We ran PBEsol+SOC on Ti2Co (I4/mmm) and found that its total spin moment per formula unit is 0.19 μB.
We ran r2SCAN meta-GGA on Ba3MoS6 (P63/mmc) and found that its total spin moment is 0.00 μB per formula unit.
We ran r2SCAN+rVV10 on SrMgSiS4 (I-4) and found that its magnetic moment is 0.00 μB/formula unit.
We ran r2SCAN+rVV10 on ZnTiSb2O6 (R-3m) and found that its magnetic moment per formula unit is 0.00 μB.
We ran DFT (PBEsol) on Hf3BN2 (Cmcm) and found that its net magnetic moment is 0.00 μB per formula unit.
We ran PBE+U on Cs2Ni3HfF12 (R-3m) (remark: another spin order may be lower) and found that its net magnetic moment is 2.00 μB per formula unit.
When Ba3SnO4(O2) (Cmmm) is calculated with HSE06 hybrid DFT, the magnetic moment is 0.00 μB per formula unit.
We ran r2SCAN meta-GGA on Na2S3O10 (C2) and found that its magnetic moment is 0.00 μB per formula unit.
When Ag16BiAl15Se8S24 (P1) is calculated with HSE06 hybrid DFT, the net magnetic moment is 0.00 μB per formula unit.
When ScPd5P (P4/mmm) is calculated with r2SCAN meta-GGA, the net magnetic moment is 0.00 μB/formula unit.
We ran r2SCAN meta-GGA on MgZr3Co8 (R3m) and found that its total magnetic moment is 8.88 μB/formula unit.
We ran DFT (PBEsol) on Zr2Ni2Cu5 (C2/m) and found that its net magnetic moment is 0.00 μB/formula unit.
When Cu2S (P42/mnm) is calculated with r2SCAN+rVV10, the magnetic moment per formula unit is 0.00 μB.
We ran OFR2 on FeCr2Se4 (C2/m) (remark: other calculations of this phase find no net moment) and found that its magnetic moment per formula unit is 6.00 μB.
When Zn3WO6 (C2/c) is calculated with r2SCAN+rVV10, the total magnetic moment is 0.00 μB per formula unit.
We ran DFT (PBEsol) on BaCu2Zn (R-3m) and found that its magnetic moment is 0.00 μB/formula unit.
We ran optB86b-vdW on half-Heusler ScRhTe and found that its net magnetic moment is 0.00 μB per formula unit.
When Fe2Pd8Ag (C2/m) is calculated with r2SCAN meta-GGA, the net magnetic moment is 9.01 μB per formula unit.
When Fe4C (Pm-3m) is calculated with r2SCAN meta-GGA, the total spin moment is 10.62 μB per formula unit.
We ran r2SCAN meta-GGA on La3SiBr3 (I4132) and found that its total spin moment is 0.00 μB/formula unit.
When Hf2Co2Zn (Immm) is calculated with r2SCAN meta-GGA, the net magnetic moment is 0.00 μB/formula unit.
We ran r2SCAN meta-GGA on Mn3Pd5 (Cmmm) and found that its total magnetic moment is 4.26 μB/formula unit.
When AcCrO3 (Pm-3m) is calculated with r2SCAN+rVV10, the net magnetic moment per f.u. is 0.00 Bohr magnetons.
When HfGeTe4 (Cmc21) is calculated with r2SCAN+D4, the magnetic moment per formula unit is 0.00 μB.
We ran DFT (PBE) on MoZr2VN4 (P4mm) (remark: another spin order may be lower) and found that its net magnetic moment is 0.99 μB per formula unit.
When VNiB3 (Cmcm) is calculated with r2SCAN meta-GGA, the total spin moment is 0.00 μB/formula unit.
When HfMoSe4 (P-4m2) is calculated with TPSS (remark: another spin order may be lower), the net magnetic moment per f.u. is 1.99 Bohr magnetons.
When ThFe3Al2 (Cmmm) is calculated with r2SCAN meta-GGA, the net magnetic moment is 7.17 μB/formula unit.
When Zr6Cr3IrPt2 (Cmmm) is calculated with vdW-DF2 (remark: another spin order may be lower), the net magnetic moment is 1.97 μB/formula unit.
We ran HSE06 hybrid DFT on CuAlTeSe (Cc) and found that its total spin moment per formula unit is 0.00 μB.
We ran r2SCAN meta-GGA on KCuTe (P63/mmc) and found that its net magnetic moment is 0.00 μB per formula unit.
We ran DFT (PBEsol) on Pd5Be4Se (I4/mmm) and found that its total magnetic moment is 0.00 μB/formula unit.